Calculated properties

According to r2SCAN+SOC, LaCu$_{2}$GeSi (#107) has a cell volume V (10 atoms) of 175.4 Å³.
At the SevenNet-0 (machine-learned potential) level, CuSrLaTeO$_{6}$ (#216) shows a cell volume V of 528.3 Å³ and a number of formula units Z of 4.
According to rev-vdW-DF2, NaPtAsS2 (P21) has a unit cell volume (Z = 2) of 219.2 Å³.
According to PBE, GaAl3B2As6 (Cm) has a unit cell volume of 482.5 Å³ and a number of formula units Z of 2.
At the r2SCAN+SOC level, Mo$_{4}$Al (#87) shows a unit cell volume (Z = 2) of 154.2 Å³.
At the LDA level, rock-salt indium(III) nitride shows a unit cell volume of 99.20 Å³, a number of formula units Z of 4 and a volume per atom of 12.40 Å³.
According to PET-MAD-S 1.6 (machine-learned potential), CdZnTe2 (R3m) has a volume of the conventional unit cell (hexagonal axes) of 381.0 Å³, a number of formula units Z of 3 and a volume per atom of 31.75 Å³.
According to r2SCAN+rVV10, vacancy-ordered double perovskite rubidium hexabromostannate has a unit cell volume of 1189 Å³ and a number of formula units Z of 4.
According to LDA, GaIn$_{2}$PAs$_{2}$ (#119) has a unit cell volume (12 atoms) of 295.8 Å³ and a volume per atom of 24.65 Å³.
At the PET-OMAD-S (machine-learned potential) level, Ta2Nb2VN5 (C2/m) shows a volume of the conventional unit cell (Z = 2) of 202.9 Å³.
At the SCAN+rVV10 level, ZrSi$_{4}$C$_{5}$ (#156) shows a unit cell volume (10 atoms) of 114.0 Å³.
At the r2SCAN+D4 level, β-RhBi$_{2}$ shows a conventional cell volume (Z = 4) of 306.6 Å³.